[TPSS] In₄AlPAs₄ (space group Imm2) (remark: doubtful: it includes the strain energy of another functional's geometry): E_form = -0.26 eV per atom